We ran r²SCAN+rVV10 on Ag3 C2 O6 (P-1) (at T = 300 K) and found that its median speed (heat carriers along the worst direction) is 1.0 km/s and its median lifetime (heat carriers along the worst direction) is 4.0 ps. We ran r²SCAN+rVV10 on Ba6 Se4 Te1 (Cmcm) (at T = 300 K) and found that its median speed (heat carriers along the worst direction) is 0.86 km/s and its median lifetime (heat carriers along the worst direction) is 15 ps.